Compound & Symmetry & System & Method & Remark & Result \\
\hline
Cu3VSe4 & P-43m & holes & r²SCAN with spin–orbit coupling & The undoped crystal's own electrons and holes change the coefficient by 10 μV/K or more up to 10¹⁸ per cm³ at 900 K, and the second set's often at heavier doping and lower temperature too. Those values hang on the gap, and on giving electrons and holes the same relaxation time. r2SCAN usually makes a gap too narrow. HSE06 gives these bands a gap of 1.69 eV & highest power factor over relaxation time (with a coefficient of at least 100 microvolt per K, 300 K) 14 ×10¹⁰ W/(m K² s) \\
BaSeO$_{4}$ & Pnma & CB electrons & HSE06 with spin–orbit coupling & - & highest power factor over relaxation time (300 K) 2.9 ×10¹⁰ W/(m K² s); highest power factor over relaxation time (600 K) 7.9 ×10¹⁰ W/(m K² s); highest power factor over relaxation time (900 K) 14 ×10¹⁰ W/(m K² s) \\
Ag$_{2}$AlBS$_{4}$ & I$\bar{4}$ & CB electrons & r²SCAN with spin–orbit coupling & - & highest power factor over relaxation time (with a coefficient of at least 100 microvolt per K, 300 K) 2.2 ×10¹⁰ W/(m K² s); highest power factor over relaxation time (with a coefficient of at least 100 microvolt per K, 600 K) 12 ×10¹⁰ W/(m K² s) \\
delafossite AgRhO$_{2}$ & R$\bar{3}$m & CB electrons & HSE06 with spin–orbit coupling & - & highest power factor over relaxation time (300 K) 19 ×10¹⁰ W/(m K² s); highest power factor over relaxation time (600 K) 52 ×10¹⁰ W/(m K² s); highest power factor over relaxation time (900 K) 91 ×10¹⁰ W/(m K² s) \\
Ag$_{2}$HgGeSe$_{2}$S$_{2}$ & Fmm2 & CB electrons & HSE06 with spin–orbit coupling & - & highest power factor over relaxation time (300 K) 1.3 ×10¹⁰ W/(m K² s); highest power factor over relaxation time (600 K) 3.6 ×10¹⁰ W/(m K² s); highest power factor over relaxation time (900 K) 7.0 ×10¹⁰ W/(m K² s) \\
SiAsSe3 & R-3 & holes & r²SCAN with spin–orbit coupling & - & highest power factor over relaxation time (300 K) 6.4 ×10¹⁰ W/(m K² s); highest power factor over relaxation time (600 K) 15 ×10¹⁰ W/(m K² s); highest power factor over relaxation time (900 K) 24 ×10¹⁰ W/(m K² s) \\
SrTeSe$_{2}$ & Pm & CB electrons & HSE06 with spin–orbit coupling & - & highest power factor over relaxation time (with a coefficient of at least 100 microvolt per K, 300 K) 3.8 ×10¹⁰ W/(m K² s); highest power factor over relaxation time (with a coefficient of at least 100 microvolt per K, 600 K) 14 ×10¹⁰ W/(m K² s); highest power factor over relaxation time (with a coefficient of at least 100 microvolt per K, 900 K) 31 ×10¹⁰ W/(m K² s) \\
KLiSO4 & P31c & holes & HSE06 with spin–orbit coupling & - & highest power factor over relaxation time (300 K) 18 ×10¹⁰ W/(m K² s); highest power factor over relaxation time (900 K) 20 ×10¹⁰ W/(m K² s) \\
tetragonal SrTiO$_{3}$ & I4/mcm & hole-type charge carriers & r²SCAN with spin–orbit coupling & - & highest power factor over relaxation time (300 K) 33 ×10¹⁰ W/(m K² s); highest power factor over relaxation time (600 K) 69 ×10¹⁰ W/(m K² s); highest power factor over relaxation time (900 K) 90 ×10¹⁰ W/(m K² s) \\
silver selenide (Ag$_{2}$Se) & Pnma & hole-type charge carriers & r²SCAN with spin–orbit coupling & The undoped crystal's own electrons and holes change the coefficient by 10 μV/K or more up to 10¹⁹ per cm³ at 300 K, up to 10²⁰ at 600 K and up to 10²⁰ at 900 K, and the second set's often at heavier doping and lower temperature too. Those values hang on the gap, and on giving electrons and holes the same relaxation time. r2SCAN usually makes a gap too narrow. HSE06 gives these bands a gap of 0.28 eV & highest power factor over relaxation time (300 K) 28 ×10¹⁰ W/(m K² s); highest power factor over relaxation time (600 K) 59 ×10¹⁰ W/(m K² s); highest power factor over relaxation time (900 K) 81 ×10¹⁰ W/(m K² s) \\
wurtz-stannite Li$_{2}$CdGeO$_{4}$ & - & hole-type charge carriers & HSE06 with spin–orbit coupling & - & highest power factor over relaxation time (300 K) 26 ×10¹⁰ W/(m K² s); highest power factor over relaxation time (600 K) 38 ×10¹⁰ W/(m K² s); highest power factor over relaxation time (900 K) 37 ×10¹⁰ W/(m K² s) \\
indium aluminum nitride (In$_{3}$AlN$_{4}$) & Cm & hole-type charge carriers & r²SCAN with spin–orbit coupling & The undoped crystal's own electrons and holes change the coefficient by 10 μV/K or more up to 10¹⁹ per cm³ at 900 K, and the second set's often at heavier doping and lower temperature too. Those values, of which some even have their sign reversed, hang on the gap, and on giving electrons and holes the same relaxation time. r2SCAN usually makes a gap too narrow. HSE06 gives these bands a gap of 1.42 eV & highest power factor over relaxation time (with a coefficient of at least 100 microvolt per K, 300 K) 8.1 ×10¹⁰ W/(m K² s) \\
PbSnTe2 & R-3m & holes & r²SCAN with spin–orbit coupling & The undoped crystal's own electrons and holes change the coefficient by 10 μV/K or more up to 10¹⁸ per cm³ at 300 K, up to 10¹⁹ at 600 K and up to 10²⁰ at 900 K, and the second set's often at heavier doping and lower temperature too. Those values hang on the gap, and on giving electrons and holes the same relaxation time. r2SCAN usually makes a gap too narrow. HSE06 gives these bands a gap of 0.06 eV & highest power factor over relaxation time (300 K) 50 ×10¹⁰ W/(m K² s); highest power factor over relaxation time (600 K) 120 ×10¹⁰ W/(m K² s); highest power factor over relaxation time (900 K) 170 ×10¹⁰ W/(m K² s) \\
gallium arsenide (GaAs) & - & hole-type charge carriers & r²SCAN with spin–orbit coupling & The undoped crystal's own electrons and holes change the coefficient by 10 μV/K or more up to 10¹⁸ per cm³ at 900 K, and the second set's often at heavier doping and lower temperature too. Those values hang on the gap, and on giving electrons and holes the same relaxation time. r2SCAN usually makes a gap too narrow. HSE06 gives these bands a gap of 1.26 eV & highest power factor over relaxation time (with a coefficient of at least 100 microvolt per K, 300 K) 6.1 ×10¹⁰ W/(m K² s); highest power factor over relaxation time (with a coefficient of at least 100 microvolt per K, 600 K) 28 ×10¹⁰ W/(m K² s) \\
Rb$_{2}$C$_{6}$O$_{4}$Br$_{2}$·2H$_{2}$O & P2$_{1}$/c & CB electrons & r²SCAN with spin–orbit coupling & The undoped crystal's own electrons and holes change the coefficient by 10 μV/K or more up to 10¹⁸ per cm³ at 900 K, and the second set's often at heavier doping and lower temperature too. Those values hang on the gap, and on giving electrons and holes the same relaxation time. r2SCAN usually makes a gap too narrow. HSE06 gives these bands a gap of 2.29 eV; The electrons are so heavy that they may hop rather than move in bands, which the calculation assumes & highest power factor over relaxation time (300 K) 4.7 ×10¹⁰ W/(m K² s); highest power factor over relaxation time (600 K) 5.5 ×10¹⁰ W/(m K² s); highest power factor over relaxation time (900 K) 5.0 ×10¹⁰ W/(m K² s) \\
arsenopyrite-type RhP2 & P21/c & electrons & HSE06 with spin–orbit coupling & - & highest power factor over relaxation time (300 K) 16 ×10¹⁰ W/(m K² s); highest power factor over relaxation time (600 K) 47 ×10¹⁰ W/(m K² s); highest power factor over relaxation time (900 K) 74 ×10¹⁰ W/(m K² s) \\
Pb(OH)Br & Pnma & holes & r²SCAN with spin–orbit coupling & - & highest power factor over relaxation time (300 K) 13 ×10¹⁰ W/(m K² s); highest power factor over relaxation time (600 K) 23 ×10¹⁰ W/(m K² s); highest power factor over relaxation time (900 K) 29 ×10¹⁰ W/(m K² s) \\
Zn$_{2}$(BO$_{3}$)(OH) & P2$_{1}$ & hole-type charge carriers & HSE06 with spin–orbit coupling & - & highest power factor over relaxation time (300 K) 24 ×10¹⁰ W/(m K² s); highest power factor over relaxation time (600 K) 36 ×10¹⁰ W/(m K² s); highest power factor over relaxation time (900 K) 38 ×10¹⁰ W/(m K² s) \\
HfZnPN & R-3m & electrons & r²SCAN with spin–orbit coupling & The undoped crystal's own electrons and holes change the coefficient by 10 μV/K or more up to 10¹⁹ per cm³ at 600 K and up to 10²⁰ at 900 K, and the second set's often at heavier doping and lower temperature too. Those values, of which some even have their sign reversed, hang on the gap, and on giving electrons and holes the same relaxation time. r2SCAN usually makes a gap too narrow. HSE06 gives these bands a gap of 0.78 eV & highest power factor over relaxation time (300 K) 14 ×10¹⁰ W/(m K² s); highest power factor over relaxation time (600 K) 28 ×10¹⁰ W/(m K² s); highest power factor over relaxation time (900 K) 40 ×10¹⁰ W/(m K² s) \\
Ca2SnO2S2 & C2/m & holes & r²SCAN with spin–orbit coupling & - & highest power factor over relaxation time (300 K) 14 ×10¹⁰ W/(m K² s); highest power factor over relaxation time (600 K) 38 ×10¹⁰ W/(m K² s); highest power factor over relaxation time (900 K) 51 ×10¹⁰ W/(m K² s) \\
Ag$_{3}$AsO$_{4}$ & P$\bar{4}$3n & hole-type charge carriers & r²SCAN with spin–orbit coupling & The undoped crystal's own electrons and holes change the coefficient by 10 μV/K or more up to 10²⁰ per cm³ at 300 K, up to 10²⁰ at 600 K and up to 10²¹ at 900 K, and the second set's often at heavier doping and lower temperature too. Those values, of which some even have their sign reversed, hang on the gap, and on giving electrons and holes the same relaxation time. r2SCAN usually makes a gap too narrow. HSE06 gives these bands a gap of 1.23 eV & highest power factor over relaxation time (300 K) 17 ×10¹⁰ W/(m K² s); highest power factor over relaxation time (600 K) 26 ×10¹⁰ W/(m K² s); highest power factor over relaxation time (900 K) 20 ×10¹⁰ W/(m K² s) \\
Sr$_{2}$BiSbO$_{6}$ & C2/m & CB electrons & HSE06 with spin–orbit coupling & - & highest power factor over relaxation time (300 K) 8.9 ×10¹⁰ W/(m K² s); highest power factor over relaxation time (600 K) 28 ×10¹⁰ W/(m K² s); highest power factor over relaxation time (900 K) 45 ×10¹⁰ W/(m K² s) \\
lanthanum gallium telluride (La$_{5}$GaTe$_{8}$) & I$\bar{4}$ & hole-type charge carriers & HSE06 with spin–orbit coupling & - & highest power factor over relaxation time (300 K) 11 ×10¹⁰ W/(m K² s); highest power factor over relaxation time (600 K) 20 ×10¹⁰ W/(m K² s); highest power factor over relaxation time (900 K) 23 ×10¹⁰ W/(m K² s) \\
defect chalcopyrite HgIn$_{2}$Se$_{4}$ & - & hole-type charge carriers & HSE06 with spin–orbit coupling & - & highest power factor over relaxation time (with a coefficient of at least 100 microvolt per K, 300 K) 6.8 ×10¹⁰ W/(m K² s) \\
sodium gallium germanide (Na$_{5}$GaGe$_{2}$) & P2$_{1}$/m & hole-type charge carriers & HSE06 with spin–orbit coupling & - & highest power factor over relaxation time (300 K) 12 ×10¹⁰ W/(m K² s); highest power factor over relaxation time (600 K) 35 ×10¹⁰ W/(m K² s); highest power factor over relaxation time (900 K) 50 ×10¹⁰ W/(m K² s) \\
La4Zr3O12 & P-1 & electrons & r²SCAN with spin–orbit coupling & - & highest power factor over relaxation time (300 K) 8.9 ×10¹⁰ W/(m K² s); highest power factor over relaxation time (600 K) 15 ×10¹⁰ W/(m K² s); highest power factor over relaxation time (900 K) 17 ×10¹⁰ W/(m K² s) \\
(H$_{3}$O)$_{2}$ZrF$_{6}$ & C2/c & hole-type charge carriers & r²SCAN with spin–orbit coupling & The holes are so heavy that they may hop rather than move in bands, which the calculation assumes & highest power factor over relaxation time (300 K) 7.6 ×10¹⁰ W/(m K² s); highest power factor over relaxation time (600 K) 7.4 ×10¹⁰ W/(m K² s); highest power factor over relaxation time (900 K) 6.9 ×10¹⁰ W/(m K² s) \\
silver niobium oxide (AgNb$_{3}$O$_{8}$) & Ibam & hole-type charge carriers & r²SCAN with spin–orbit coupling & - & highest power factor over relaxation time (300 K) 14 ×10¹⁰ W/(m K² s); highest power factor over relaxation time (600 K) 21 ×10¹⁰ W/(m K² s); highest power factor over relaxation time (900 K) 20 ×10¹⁰ W/(m K² s) \\
GeO & Pca2$_{1}$ & CB electrons & HSE06 with spin–orbit coupling & - & highest power factor over relaxation time (300 K) 23 ×10¹⁰ W/(m K² s); highest power factor over relaxation time (600 K) 65 ×10¹⁰ W/(m K² s); highest power factor over relaxation time (900 K) 100 ×10¹⁰ W/(m K² s) \\
BiGa$_{2}$OF$_{7}$ & Imm2 & CB electrons & HSE06 with spin–orbit coupling & - & highest power factor over relaxation time (300 K) 14 ×10¹⁰ W/(m K² s); highest power factor over relaxation time (600 K) 28 ×10¹⁰ W/(m K² s); highest power factor over relaxation time (900 K) 33 ×10¹⁰ W/(m K² s) \\
lanthanum molybdenum nitride (La$_{3}$MoN$_{5}$) & I4/mcm & CB electrons & r²SCAN with spin–orbit coupling & The undoped crystal's own electrons and holes change the coefficient by 10 μV/K or more up to 10¹⁹ per cm³ at 900 K, and the second set's often at heavier doping and lower temperature too. Those values hang on the gap, and on giving electrons and holes the same relaxation time. r2SCAN usually makes a gap too narrow. HSE06 gives these bands a gap of 1.48 eV & highest power factor over relaxation time (300 K) 14 ×10¹⁰ W/(m K² s); highest power factor over relaxation time (600 K) 31 ×10¹⁰ W/(m K² s); highest power factor over relaxation time (900 K) 39 ×10¹⁰ W/(m K² s) \\
ReTeS & F-43m & electrons & HSE06 with spin–orbit coupling & - & highest power factor over relaxation time (300 K) 6.6 ×10¹⁰ W/(m K² s); highest power factor over relaxation time (600 K) 15 ×10¹⁰ W/(m K² s); highest power factor over relaxation time (900 K) 23 ×10¹⁰ W/(m K² s) \\